Ba2Ag5Au12 (space group R-3m) / DFT-r2SCAN / interband ε2 (0.5 eV): 117 / interband ε2 (0.75 eV): 51 / interband ε2 (1 eV): 27 / interband ε2 (1.25 eV): 20 / interband ε2 (1.5 eV): 17 / interband ε2 (2 eV): 9.8
AlB₂Ru₂ (space group I4/mmm) / DFT-r2SCAN / interband ε2 (0.5 eV): 8.6 / interband ε2 (0.75 eV): 13 / interband ε2 (1 eV): 8.6 / interband ε2 (1.25 eV): 7.5 / interband ε2 (1.5 eV): 5.5 / interband ε2 (2 eV): 6.2
AuBa₂Sn₄Zn₃ (space group P-4m2) / DFT-r2SCAN / interband ε2 (0.5 eV): 88 / interband ε2 (0.75 eV): 35 / interband ε2 (1 eV): 20 / interband ε2 (1.25 eV): 11 / interband ε2 (1.5 eV): 13 / interband ε2 (2 eV): 21
K₂Mg₅Sn₃ (space group I4/mmm) / DFT-r2SCAN / interband ε2 (3 eV): 28 / interband ε2 (5 eV): 1.9
Ag₃La₄Si (space group P4/mmm) / DFT-r2SCAN / interband ε2 (0.5 eV): 55 / interband ε2 (0.75 eV): 49 / interband ε2 (1 eV): 32 / interband ε2 (1.25 eV): 24 / interband ε2 (1.5 eV): 18 / interband ε2 (2 eV): 16
Al₂Ga₂Rh₃ (space group R-3m) / DFT-r2SCAN / interband ε2 (0.5 eV): 55 / interband ε2 (0.75 eV): 34 / interband ε2 (1 eV): 20 / interband ε2 (1.25 eV): 11 / interband ε2 (1.5 eV): 14 / interband ε2 (2 eV): 18
Zr5P2Se4 (space group R-3m) / r²SCAN+rVV10 / interband ε2 (3 eV): 9.0 / interband ε2 (5 eV): 8.5
Ir5Zn2GeB2 (space group P4/mbm) / DFT-r2SCAN / interband ε2 (3 eV): 14 / interband ε2 (5 eV): 10
Ba2Pd5Cu5 (space group Pmmm) / DFT-r2SCAN / interband ε2 (0.5 eV): 12 / interband ε2 (0.75 eV): 16 / interband ε2 (1 eV): 20 / interband ε2 (1.25 eV): 24 / interband ε2 (1.5 eV): 23 / interband ε2 (2 eV): 16
LaNiRuB2 (space group I-4m2) / DFT-r2SCAN / interband ε2 (0.5 eV): 36 / interband ε2 (0.75 eV): 26 / interband ε2 (1 eV): 24 / interband ε2 (1.25 eV): 20 / interband ε2 (1.5 eV): 16 / interband ε2 (2 eV): 23
Ga₂Mg₃PtY₃ (space group P-62m) / DFT-r2SCAN / interband ε2 (3 eV): 7.2 / interband ε2 (5 eV): 8.1
B₂GaTi₂ (space group Cmmm) / DFT-r2SCAN / interband ε2 (3 eV): 16 / interband ε2 (5 eV): 13
Ir₃RuY₄ (space group P4/mmm) / DFT-r2SCAN / interband ε2 (3 eV): 8.7 / interband ε2 (5 eV): 12
Bi₃Pd₄SnSr₂ (space group P-4m2) / r²SCAN+rVV10 / interband ε2 (3 eV): 7.8 / interband ε2 (5 eV): 6.8
GaIn₃Te₄ (space group I-42m) / r²SCAN+rVV10 / interband ε2 (3 eV): 23 / interband ε2 (5 eV): 8.8
B₂CIr₂Np (space group I4/mmm) / DFT-r2SCAN / interband ε2 (3 eV): 16 / interband ε2 (5 eV): 8.0